DFT results

Crystal	Space group	Functional	Remark	Result
α-Sr3(PO4)2	R-3m	RPBE	-	unit cell volume (hexagonal axes) 541.7 Å³; number of atoms in the cell 39
Au2InBSe4	I-4	SCAN+rVV10	-	conventional cell volume (16 atoms) 359.2 Å³; volume per atom 22.45 Å³
C22H2F10O2S3	P-1	SevenNet-l3i5+D3(BJ) (machine-learned potential)	-	volume of the unit cell (Z = 2) 993.3 Å³
SiSn	P63mc	SCAN+rVV10	-	unit-cell volume 429.4 Å³; number of formula units Z 8; volume per atom 26.84 Å³
BaPdGe2	R-3m	MS2	-	conventional cell volume (hexagonal axes, 12 atoms) 281.9 Å³
YBi2O4Cl	P4/mmm	r²SCAN	-	cell volume 133.8 Å³; number of formula units Z 1
Ti3Nb3Ir2	Pmm2	SevenNet-0 (machine-learned potential)	-	unit cell volume 132.6 Å³; number of atoms in the cell 8
W2Mo3	C2/m	PET-OMat-S (machine-learned potential)	-	cell volume 159.4 Å³; number of formula units Z 2
MgZr3N4	P63/mmc	r²SCAN	-	conventional cell volume (Z = 2) 188.2 Å³; volume per atom 11.76 Å³
RhIrBe2	I4/mmm	r²SCAN	-	volume of the conventional unit cell (Z = 4) 170.9 Å³
KPt2Se3	R-3m	r²SCAN+rVV10	-	unit cell volume (hexagonal axes, 36 atoms) 895.3 Å³
CaMg5P4	P-3m1	DFT-LDA	-	unit-cell volume (10 atoms) 195.5 Å³
VMoP2	P63/mmc	GGA-PBEsol	-	volume of the unit cell 108.0 Å³; number of formula units Z 2
MgMn2HgTe4	Pm	GGA-PBEsol	not the ground state	volume of the conventional unit cell 256.1 Å³; number of atoms in the cell 8
TiSi3O8	P3m1	r²SCAN	-	volume of the unit cell (Z = 1) 223.2 Å³; volume per atom 18.60 Å³
Ta3WB4	P-1	MACE-MPA-0 (machine-learned potential)	-	cell volume V (Z = 2) 178.1 Å³; volume per atom 11.13 Å³
YAl4N5	Pmn21	r²SCAN	-	volume of the unit cell (Z = 8) 902.4 Å³
CaCuIn	P-62m	r²SCAN	-	unit-cell volume 197.9 Å³; number of formula units Z 3
HgPbTe2	P4/mmm	r²SCAN	-	conventional cell volume 127.1 Å³; number of atoms in the cell 4; volume per atom 31.78 Å³
LiMgPdSn	F-43m	GGA-PBEsol	-	cell volume (Z = 4) 265.7 Å³
CsCeCl4	Cmcm	r²SCAN+U	-	conventional cell volume (Z = 4) 944.6 Å³
IrCo2Ag	P4/mmm	GGA-PBEsol	-	cell volume V 52.16 Å³; number of formula units Z 1
Sn3Pb2Si	P3m1	MACE-MPA-0 (machine-learned potential)	-	volume of the unit cell 209.8 Å³; number of atoms in the cell 6
TaMoCo6	P4/mmm	GGA-PBE	-	volume of the unit cell (8 atoms) 94.52 Å³